{"formula": "tetragonal AlAuZr2", "sg": "I4/mmm", "xc": "LDA", "volume [Å³ per atom]": 18.2}
{"formula": "cubic Sc2W", "sg": "Fd-3m", "xc": "r2SCAN", "remark": "the magnetic order is undecided", "largest atomic moment [μB]": 0.23, "magnetisation [T]": 0.00, "size of the spin polarisation at Fermi level [%]": 0.00, "lead of parallel spins over the best other order [meV per magnetic atom]": -2}
{"formula": "CaTa2O6", "sg": "Pm-3", "case": "(100) surface", "xc": "r2SCAN", "remark": "the crystal distorts in a learned potential", "surface semilocal electron affinity [eV]": 4.01, "surface semilocal ionisation energy [eV]": 7.00}
{"formula": "trigonal Be2P2Sr", "sg": "P-3m1", "xc": "PBEsol", "remark": "doubtful", "mean electron mass [electron masses]": 0.41}
{"formula": "orthorhombic Al3AmEuO7", "sg": "Cmm2", "xc": "r2SCAN", "states at the Fermi level [per eV per atom]": 0.80}
{"formula": "rhombohedral Co3Mn2", "sg": "R-3m", "case": "(10-14) face", "xc": "r2SCAN", "work function [eV]": 3.96}
{"formula": "CH6ClNO", "sg": "Pbcm", "xc": "r2SCAN+rVV10", "mean electron mass [electron masses]": 0.74}
{"formula": "trigonal Br6KNaW", "sg": "P-31c", "xc": "r2SCAN+U+rVV10", "electron mass (in the ab plane) [m_e]": 2.2, "electron mass (along c) [m_e]": 2.0}
{"formula": "tetragonal Ag2GaSc", "sg": "P4/mmm", "xc": "optB88-vdW", "density of states within about 0.2 eV of the Fermi level [states/eV per atom]": 0.492, "mean Fermi velocity [10⁵ m/s]": 4.866}
{"formula": "Pm-3n Cr3Si(100) on I41/amd ZrSiO4(110)", "xc": "r2SCAN+rVV10", "shortest distance across [Å]": 1.93, "interface dipole [eV]": -0.36}
{"formula": "trigonal Cu2LaMgP2", "sg": "P-3m1", "xc": "PBEsol", "lowest optical phonon at the zone centre (negative if imaginary) [cm⁻¹]": 106.5}
{"formula": "ordered inverse spinel O4TiZn2", "case": "substitutional Co on the Zn site (Co_Zn) (6-fold site), substitution level 1/8", "xc": "r2SCAN", "substitution energy [eV]": 0.80}
{"formula": "cubic BaI8Na6", "sg": "Fm-3m", "xc": "r2SCAN+rVV10", "calculated least direct gap [eV]": 4.31, "calculated band gap with spin-orbit coupling [eV]": 3.98}
{"formula": "K8LiTe", "sg": "R3m", "xc": "r2SCAN", "energy of formation [eV per atom]": -0.35}
{"formula": "schafarzikite-type O4Sb2Zn", "case": "temperature: 900, bands: hse06, carriers: electrons, doping: 19", "xc": "perturbation theory (r2SCAN)", "electronic permittivity, as AMSET was given it": 4.5}
{"formula": "HfPd9Si2", "sg": "P4/mmm", "xc": "PBEsol", "volume [Å³ per atom]": 14.4}